Computed values

## Sc2GeO5 (C2/c), point defect Cu_{Sc}
the study of a defect (r2SCAN, against HSE06's band edges) results
formation energy of the defect with the Fermi level at mid-gap, under growth conditions that favour it: 0.66 eV

## GaGePN4 (R3), point defect Fe_{Ga}
the study of a defect (r2SCAN, against HSE06's band edges) results
formation energy of the defect with the Fermi level at mid-gap, under growth conditions that favour it: 1.40 eV

## BaGe3O7 (P21), point defect H_{i}
the study of a defect (r2SCAN, against HSE06's band edges) results
formation energy of the defect with the Fermi level at mid-gap, under growth conditions that favour it: -0.27 eV

## Cu2ZnSiTeSe3 (Cm), point defect Cr_{Cu}
the study of a defect (r2SCAN, against HSE06's band edges) results
formation energy of the defect with the Fermi level at mid-gap, under growth conditions that favour it: 1.67 eV

## Th2Se5 (Pbcn), point defect Sb_{Th}
the study of a defect (r2SCAN, against HSE06's band edges) results
formation energy of the defect with the Fermi level at mid-gap, under growth conditions that favour it: 0.55 eV

## wurtz-stannite Cu2HgSiS4, point defect Ag_{Cu}
the study of a defect (r2SCAN, against HSE06's band edges) results
formation energy of the defect with the Fermi level at mid-gap, under growth conditions that favour it: 0.18 eV